Task: estimate the r²SCAN+rVV10 result for CdIn4P4S (R3m).
Answer: m* of holes parallel to the (001) plane 0.47 mₑ and hole effective mass along the c axis 20 mₑ

Task: estimate the LDA result for SrCa2PbTeSe3 (Pm).
Answer: average volume per atom 28 Å3/atom

Q: What does r²SCAN+D3(BJ)-ATM give for NbVAu2Al2 (C2/m)?
A: The density of states within about 0.4 eV of the Fermi energy is 0.576 states/eV per atom, the electron spin polarization in an energy window around E_F is 5.69 %, the maximum site-projected spin moment is 2.249 μ_B and the ΔH_mix relative to NbAuAl (P63/mmc) and VAuAl (P63/mmc) is -9.054 meV/atom.

Q: What does optPBE-vdW give for ZnSbAs (P3m1, #156)?
A: The average volume per atom is 23 Å3/atom.

Q: What does r²SCAN give for Nd₂Cu(SO₄)₂(TeO₃)₂ (P1̄, #2)?
A: The total moment (4f moments not included) is 0.00 μB per formula unit.

Q: What does r²SCAN give for CaPt3O4 (Pm-3n)?
A: The lightness (L*) is 67, the CIELAB a* is 0.00, the CIE b* is 10 and the C* is 10.

Task: estimate the r²SCAN+rVV10 with HSE06 band edges result for the triclinic Te₃SeO₈(001)/tetragonal InGaAs₂(100) [zincblende (110)] heterojunction.
Answer: valence-band edge of the film above that of the substrate -2.33 eV and conduction-band edge of the film above that of the substrate 1.03 eV

Task: estimate the HSE result for BaSrPdO₃ (C2/m, #12).
Answer: calculated band gap 2.0 eV

Task: estimate the HSE06 + SOC result for SiTe₂ (P2₁/c, #14).
Answer: intrinsic conductivity normalised by the scattering time τ along the axis of highest σ at 600 K 6e-05 ×10¹⁸ per Ω m s, intrinsic conductivity normalised by the scattering time τ along the axis of highest σ at 900 K 0.0052 ×10¹⁸ per Ω m s, undoped σ/τ along the second-best conducting axis at 600 K 4.4e-05 ×10¹⁸ per Ω m s, undoped σ/τ along the second-best conducting axis at 900 K 0.0035 ×10¹⁸ per Ω m s, undoped σ/τ along the least conducting axis at 600 K 3.8e-05 ×10¹⁸ per Ω m s and undoped σ/τ along the least conducting axis at 900 K 0.0034 ×10¹⁸ per Ω m s

Task: estimate the r²SCAN result for YPt4Ga2 (P42/mnm).
Answer: reflectance at 450 nm 54 %, reflectance at 550 nm 57 %, reflectance at 633 nm 60 % and reflectance at 650 nm 59 %

Q: What does r²SCAN give for VO (Pmmn, #59)?
A: The heat of formation is -2.2 eV atom⁻¹.
In the lab, VO (face-centred cubic, Fm-3m) shows a formation enthalpy of -431.8 kJ/mol (298 K).

Q: What does r²SCAN+U give for ZnV₃O₈ (Iba2, #45)?
A: The NN V–O separation is 1.63 Å and the NN Zn–O separation is 1.99 Å.

Task: estimate the r²SCAN+rVV10 with HSE06 band edges result for cubic LaTe(100) deposited on tetragonal BPO₄(100) (remark: this method failed a lab check: a barrier's change between two metals on one substrate).
Answer: Schottky barrier Φ_n 2.26 eV and Schottky barrier Φ_p 7.37 eV

Q: What does r²SCAN+U shifted to the HSE06 gap give for FrCuVF₆ (Imma, #74)?
A: The lowest photon energy with direct absorption coefficient α_dir ≥ 1 μm⁻¹ is 2.80 eV, the calculated E_onset − E_g is 0.02 eV, the lowest photon energy with direct absorption coefficient α_dir ≥ 10 μm⁻¹ is 2.82 eV, the α_direct at λ = 589 nm is 0.00 per μm and the limiting efficiency of a 0.5-micrometre-thick solar cell based on the direct absorption spectrum is 6.1 %.

Q: What does r²SCAN give for Mg₂Cd₂Te₃S (Cm, #8)?
A: The heat of formation is -0.9 eV atom⁻¹.

Task: estimate the r²SCAN+rVV10 result for C6H8MnO4 (C2/c).
Answer: splitting between the top valence band and the next same-spin band 0.06 eV

Q: What does DSH give for chlorine on the oxygen site (site 1 of 5) in CoC₁₄N₂H₁₈O₅ (Pm, #6) (1 in 5) (remark: doubtful)?
A: The calculated widest band gap in the vicinity of the Fermi level is 3.240 eV.

Task: estimate the r²SCAN result for Mg₃(AsO₄)₂ (I4̄, #82).
Answer: C16 4.9 GPa

Q: What does r²SCAN+rVV10 give for the wurtzite CdS (112̄0) surface (P6₃mc, #186)?
A: The surface energy σ is 0.6 J/m^2.

Q: What does r²SCAN give for SrEuAg₂S₂F₂ (P4mm, #99)?
A: The electric field gradient V_zz at Eu is 5.55 ×10²¹ V/m², the Eu-site field-gradient asymmetry parameter is 0.00, the Eu quadrupolar coupling magnitude is 121 MHz, the Eu NQR frequency ν_NQR (highest line) is 36.3 MHz, the electric field gradient V_zz at F is -0.93 ×10²¹ V/m² and the F-site field-gradient asymmetry parameter is 0.50.

Q: What does r²SCAN with HSE06 band edges give for MgY/AlGaN₂(0001) (remark: this method failed its lab check)?
A: The Schottky barrier Φ_n is 0.97 eV and the Schottky barrier Φ_p is 3.21 eV.

Q: What does HSE give for Bi₂S₃ (R3̄m, #166)?
A: The calculated smallest direct band-gap energy E_g,dir is 1.28 eV.
In experiments on Bi2S3 (Pnma), the smallest direct gap is 1.7 eV (electrodeposited film).

Q: What does HSE give for the Cu₂AlBSe₄ (1 0 0) surface (I4̄, #82) (5.4 Å film) (remark: doubtful: the cells may differ in a second way, such as a distortion that only some of them made, so their differences needn't come from the stated change)?
A: The calculated smallest direct gap is 2.110 eV.

Q: What does HSE give for the As 3d5/2 core level of In3AlAs4 (P-43m)?
A: The binding energy relative to the valence band maximum is 39.67 eV.

Task: estimate the r²SCAN result for Mg₃Rh₃Ga₂ (Immm, #71).
Answer: calculated band gap 0.0 eV

Task: estimate the LDA result for ZnGePAs (R3m, #160) (at 4 GPa).
Answer: lowest Γ-point phonon frequency excluding acoustic modes (imaginary reported as negative) 61.40 cm⁻¹

Q: What does HSE03 give for the Au₃In₂Sn (0 1 0) surface (P2₁/m, #11) (7.7 Å film) (remark: doubtful: it includes the strain energy of another functional's geometry)?
A: The surface energy σ is 0.6 J/m^2.

Q: What does r²SCAN give for PbHfO3 (Pbam) (at 300 K)?
A: The median mean free path of heat carriers is 1.1 nm, the median group speed of heat-conducting phonon modes is 1.7 km/s and the κ-weighted median phonon relaxation time is 0.88 ps.

Task: estimate the r²SCAN result for the Y₇Ag₃ (101̄2) surface (P6₃mc, #186).
Answer: surface energy σ 1.0 J/m^2

Task: estimate the r²SCAN result for scheelite-type BaMoO₄.
Answer: valence band edge slope dE_v/dT at 300 K with fixed lattice parameters 0.74 meV/K, zero-point renormalization of the valence band maximum at fixed lattice parameters 313 meV and VBM renormalization at 300 K without thermal expansion 461 meV

Task: estimate the r²SCAN+rVV10 result for GePS (Pnna, #52) (at 600 K).
Answer: median mean free path of heat carriers 30 nm, median group speed of heat-conducting phonon modes 2.6 km/s and κ-weighted median phonon relaxation time 11 ps

Q: What does r²SCAN give for the BaIn₆ (1 0 0) surface (Cmmm, #65)?
A: The vacuum work function is 3.7 eV.